Calculated properties

With r2SCAN, we obtain for Co2SiP (space group Pmn21) a total magnetic moment per formula unit of 0.00 μB.
With r2SCAN+rVV10, we obtain for Ce1 K1 O6 Sb1 Sr1 (space group #216) a total magnetic moment per formula unit of 0.00 μB.